Computed values

PBEsol+DMFT gives Ti2Cr2C3 (C2/m) an electronic specific heat coefficient C_el/T of 15.862 mJ/(mol K²).
r2SCAN meta-GGA gives Ti6InGe (Amm2) an energy above hull (E_hull) of 53 meV/atom, a cohesive energy (E_coh) of 4.59 eV per atom, a DOS(E_F) of 0.83 per eV per atom, a band value of the electronic specific heat coefficient of 15.68 mJ/(mol K²) and a D_calc of 5.75 g/cm^3.
r2SCAN+rVV10 gives amorphous 68Ta2O5-32Al2O3 (mol%) (remark: a learned potential made the glass) a S_vib(300 K) of 2.24 k_B per atom and an E_ZPE of 77.0 meV/atom.
r2SCAN meta-GGA predicts that Rh2ZrSi (Cmcm) has an energy above hull (E_hull) of 22 meV/atom, a cohesive energy (E_coh) of 6.34 eV per atom, a DOS(E_F) of 0.52 per eV per atom, a band value of the electronic specific heat coefficient of 4.88 mJ/(mol K²) and a D_calc of 8.80 g/cm^3.
r2SCAN meta-GGA predicts that LaZrPd2Sb2 (P-3m1) has an energy above hull (E_hull) of 44 meV/atom, a cohesive energy (E_coh) of 4.84 eV per atom, a DOS(E_F) of 0.21 per eV per atom, a band value of the electronic specific heat coefficient of 3.00 mJ/(mol K²), a D_calc of 8.38 g/cm^3 and a formation energy E_f calculated with spin–orbit coupling (SOC) of -1.016 eV per atom.
r2SCAN meta-GGA gives LiGeNbO5 (Pnma) a heat capacity at constant volume (50 K) of 20.8 J/(mol K), a heat capacity at constant volume (100 K) of 60.8 J/(mol K), a heat capacity at constant volume (200 K) of 116.0 J/(mol K), a heat capacity at constant volume (298 K) of 146.4 J/(mol K), a heat capacity at constant volume (600 K) of 181.6 J/(mol K) and a heat capacity at constant volume (1000 K) of 192.8 J/(mol K).
r2SCAN+rVV10 gives Au2RuF8 (P-1) an energy above hull (E_hull) of 47 meV/atom, a cohesive energy (E_coh) of 3.39 eV per atom, a DOS(E_F) of 0.12 per eV per atom, a band value of the electronic specific heat coefficient of 3.2 mJ/(mol K²), a D_calc of 6.84 g/cm^3 and a formation energy E_f calculated with spin–orbit coupling (SOC) of -1.443 eV per atom.
harmonic phonons in HSE06 (as a correction to r2SCAN's, with PBEsol+U's Born charges) predicts that Na4Mn5O12 (C2/c) has a lattice vibrational entropy at 298 K from HSE06 harmonic phonons of 328 J/(mol K), a lattice heat capacity at 298 K from HSE06 harmonic phonons of 380 J/(mol K), a high-to-low edge ratio of the lowest-lying vibrational band gap with the HSE06 hybrid functional (1 for a gapless spectrum) of 1, a HSE06 highest zone-center phonon frequency without the non-analytical correction of 735 1/cm, a HSE06 imaginary soft-mode frequency (most negative value, 0 if none) of 0 1/cm and a lowest HSE06 optical phonon frequency at Γ (negative if imaginary) of 88 1/cm.
a learned potential, harmonic, at constant volume, without any electrons' part, on a structure that the potential relaxed and DFT didn't predicts that lithium metavanadate (LiVO3) (R3c) has a harmonic heat capacity at 298 K by a learned potential of 89.5 J/(mol K).
r2SCAN meta-GGA gives SrMg2 Laves phase an energy above hull (E_hull) of 0.0 meV/atom, a cohesive energy (E_coh) of 1.85 eV per atom, a DOS(E_F) of 0.67 per eV per atom, a band value of the electronic specific heat coefficient of 4.71 mJ/(mol K²) and a D_calc of 2.40 g/cm^3.
r2SCAN meta-GGA gives SrIn2 (P63/mmc) an energy above hull (E_hull) of 0.0 meV/atom, a cohesive energy (E_coh) of 2.82 eV per atom, a DOS(E_F) of 0.11 per eV per atom, a band value of the electronic specific heat coefficient of 0.78 mJ/(mol K²) and a D_calc of 5.90 g/cm^3.
r2SCAN meta-GGA predicts that LaPt4In4 (P63/mmc) has an energy above hull (E_hull) of 25 meV/atom, a cohesive energy (E_coh) of 4.81 eV per atom, a DOS(E_F) of 0.36 per eV per atom, a band value of the electronic specific heat coefficient of 7.74 mJ/(mol K²), a D_calc of 12.11 g/cm^3 and a formation energy E_f calculated with spin–orbit coupling (SOC) of -0.746 eV per atom.
r2SCAN+rVV10 predicts that Y3GaS (Cmcm) has an energy above hull (E_hull) of 9 meV/atom, a cohesive energy (E_coh) of 5.09 eV per atom, a DOS(E_F) of 0.57 per eV per atom, a band value of the electronic specific heat coefficient of 6.65 mJ/(mol K²) and a D_calc of 4.93 g/cm^3.
r2SCAN meta-GGA predicts that Cu2GaBSe4 (I-4) has a mean coefficient of linear thermal expansion at room temperature of 9.500 ×10⁻⁶ K⁻¹, a Gruneisen gamma at room temperature of 1.194, a Cp (300 K) of 181.60 J/(mol K) and an absolute entropy at 298.15 K of 253.92 J/(mol K).
PBEsol+DMFT gives RuRh2 (Immm) an electronic specific heat coefficient C_el/T of 7.770 mJ/(mol K²).
When CuAl2O4 (spinel, Fd-3m) is measured, the density is 4.6 g/cm³ (X-ray density). r2SCAN meta-GGA predicts that CuAl2O4 (Cm) has an energy above hull (E_hull) of 68 meV/atom, a cohesive energy (E_coh) of 5.72 eV per atom, a DOS(E_F) of 0.18 per eV per atom, a band value of the electronic specific heat coefficient of 2.94 mJ/(mol K²) and a D_calc of 4.59 g/cm^3.
PBEsol+DMFT predicts that RuRh2Co (P4/mmm) has an electronic specific heat coefficient C_el/T of 25.216 mJ/(mol K²).
r2SCAN+rVV10 predicts that chalcopyrite lithium indium telluride (LiInTe2) (I-42d) has a heat capacity at constant volume (50 K) of 42.4 J/(mol K), a heat capacity at constant volume (100 K) of 66.8 J/(mol K), a heat capacity at constant volume (200 K) of 87.2 J/(mol K), a heat capacity at constant volume (298 K) of 93.6 J/(mol K), a heat capacity at constant volume (600 K) of 98.0 J/(mol K) and a heat capacity at constant volume (1000 K) of 99.2 J/(mol K).
r2SCAN meta-GGA gives Zr3In (Pm-3n) an energy above hull (E_hull) of 15 meV/atom, a cohesive energy (E_coh) of 5.15 eV per atom, a DOS(E_F) of 1.06 per eV per atom, a band value of the electronic specific heat coefficient of 10.04 mJ/(mol K²) and a D_calc of 7.18 g/cm^3.
r2SCAN meta-GGA predicts that La3RhSn2 (Pnma) has an energy above hull (E_hull) of 0.0 meV/atom, a cohesive energy (E_coh) of 4.88 eV per atom, a DOS(E_F) of 0.14 per eV per atom, a band value of the electronic specific heat coefficient of 1.98 mJ/(mol K²), a D_calc of 6.97 g/cm^3 and a formation energy E_f calculated with spin–orbit coupling (SOC) of -0.927 eV per atom.
r2SCAN meta-GGA predicts that Mn2Au4Zn3 (C2/m) has an energy above hull (E_hull) of 36 meV/atom, a cohesive energy (E_coh) of 2.96 eV per atom, a DOS(E_F) of 0.38 per eV per atom, a band value of the electronic specific heat coefficient of 8.10 mJ/(mol K²), a D_calc of 12.71 g/cm^3 and a formation energy E_f calculated with spin–orbit coupling (SOC) of -0.250 eV per atom.
r2SCAN meta-GGA predicts that ZrFeAs (I4/mmm) has an energy above hull (E_hull) of 75 meV/atom, a cohesive energy (E_coh) of 5.22 eV per atom, a DOS(E_F) of 0.38 per eV per atom, a band value of the electronic specific heat coefficient of 2.73 mJ/(mol K²) and a D_calc of 7.57 g/cm^3.
PBEsol+DMFT predicts that HfTiAl2 (P4/mmm) has an electronic specific heat coefficient C_el/T of 9.248 mJ/(mol K²).
r2SCAN meta-GGA gives Nd3AgSiS7 (P63) a heat capacity at constant volume (50 K) of 76 J/(mol K), a heat capacity at constant volume (100 K) of 163 J/(mol K), a heat capacity at constant volume (200 K) of 242 J/(mol K), a heat capacity at constant volume (298 K) of 270 J/(mol K), a heat capacity at constant volume (600 K) of 292 J/(mol K) and a heat capacity at constant volume (1000 K) of 296 J/(mol K).